formula  space group  theory  result
CsTiPo2  C2/c  r²SCAN+rVV10  modulus of the Ti atomic spin moment with SO coupling 1.00 μ_B
trigonal KLiNpCl<sub>6</sub>  P-31c, no. 163  r²SCAN+rVV10  modulus of the Np atomic spin moment with SO coupling 2.72 μ_B; net spin magnetisation including spin-orbit coupling 2.87 μB per formula unit
cubic Fe<sub>3</sub>Pt  Pm-3n, no. 223  DFT (r2SCAN)  modulus of the Fe atomic spin moment with SO coupling 3.06 μ_B; modulus of the Pt atomic spin moment with SO coupling 0.51 μ_B; net spin magnetisation including spin-orbit coupling 9.36 μB per formula unit
K3Ce3PuO8  R-3m  r²SCAN+U  modulus of the Ce atomic spin moment with SO coupling 0.91 μ_B; modulus of the Pu atomic spin moment with SO coupling 3.43 μ_B
tetragonal NiRhPtAl  I-4m2, no. 119  DFT (r2SCAN)  modulus of the Ni atomic spin moment with SO coupling 0.99 μ_B; modulus of the Rh atomic spin moment with SO coupling 0.39 μ_B; modulus of the Pt atomic spin moment with SO coupling 0.17 μ_B; net spin magnetisation including spin-orbit coupling 1.46 μB per formula unit
cubic TlCrBr<sub>3</sub>  Pm-3m, no. 221  r²SCAN+U+rVV10  modulus of the Cr atomic spin moment with SO coupling 3.66 μ_B; net spin magnetisation including spin-orbit coupling 4.00 μB per formula unit
trigonal Ti<sub>2</sub>V<sub>5</sub>W<sub>5</sub>  P3m1, no. 156  DFT (r2SCAN)  modulus of the Ti atomic spin moment with SO coupling 0.52 μ_B; net spin magnetisation including spin-orbit coupling 4.03 μB per formula unit
SrCu2(TeO3)2Cl2  P21  r²SCAN+U  modulus of the Cu atomic spin moment with SO coupling 0.69 μ_B
tetragonal TlNiTeO<sub>6</sub>  P4<sub>2</sub>nm, no. 102  r²SCAN+U  modulus of the Ni atomic spin moment with SO coupling 1.42 μ_B
OsO2Br2  I4/mmm  r²SCAN+rVV10  modulus of the Os atomic spin moment with SO coupling 0.13 μ_B
tetragonal TiTa<sub>2</sub>Nb<sub>5</sub>  I4/mmm, no. 139  DFT (r2SCAN)  modulus of the Ti atomic spin moment with SO coupling 0.60 μ_B; net spin magnetisation including spin-orbit coupling 1.64 μB per formula unit
trigonal CaRhIrO<sub>6</sub>  P-31c, no. 163  DFT (r2SCAN)  modulus of the Rh atomic spin moment with SO coupling 0.56 μ_B; modulus of the Ir atomic spin moment with SO coupling 0.78 μ_B
Na2OsBr6  P21/c  r²SCAN+rVV10  modulus of the Os atomic spin moment with SO coupling 1.13 μ_B
monoclinic FeNi<sub>4</sub>Pt  C2/m, no. 12  DFT (r2SCAN)  modulus of the Fe atomic spin moment with SO coupling 3.20 μ_B; modulus of the Ni atomic spin moment with SO coupling 0.80 μ_B; modulus of the Pt atomic spin moment with SO coupling 0.39 μ_B; net spin magnetisation including spin-orbit coupling 6.38 μB per formula unit
monoclinic FeIBr<sub>5</sub>  C2/c, no. 15  r²SCAN+U+rVV10  modulus of the Fe atomic spin moment with SO coupling 3.82 μ_B
orthorhombic Ni<sub>3</sub>Ir  Imm2, no. 44  DFT (r2SCAN)  modulus of the Ir atomic spin moment with SO coupling 0.46 μ_B; net spin magnetisation including spin-orbit coupling 2.54 μB per formula unit
monoclinic Tl<sub>2</sub>TcI<sub>4</sub>Br<sub>2</sub>  C2/m, no. 12  r²SCAN+rVV10  modulus of the Tc atomic spin moment with SO coupling 2.13 μ_B
tetragonal TiHg  P4/mmm, no. 123  DFT (r2SCAN)  modulus of the Ti atomic spin moment with SO coupling 0.99 μ_B
tetragonal CoCuSn<sub>4</sub>  P4/mmm, no. 123  DFT (r2SCAN)  modulus of the Co atomic spin moment with SO coupling 0.78 μ_B
monoclinic K<sub>2</sub>Am<sub>3</sub>O<sub>6</sub>  C2/m, no. 12  DFT (r2SCAN)  modulus of the Am atomic spin moment with SO coupling 4.97 μ_B; net spin magnetisation including spin-orbit coupling 16.50 μB per formula unit
TlCuHg2F8  P-1  DFT (r2SCAN)  modulus of the Cu atomic spin moment with SO coupling 0.74 μ_B
monoclinic Cs<sub>5</sub>IrO<sub>6</sub>  C2/m, no. 12  DFT (r2SCAN)  modulus of the Ir atomic spin moment with SO coupling 0.69 μ_B; net spin magnetisation including spin-orbit coupling 1.84 μB per formula unit
HfTiGa2  P4/mmm  DFT (r2SCAN)  modulus of the Ti atomic spin moment with SO coupling 0.49 μ_B
VFeRhIr  I-4m2  DFT (r2SCAN)  modulus of the V atomic spin moment with SO coupling 0.98 μ_B; modulus of the Fe atomic spin moment with SO coupling 3.11 μ_B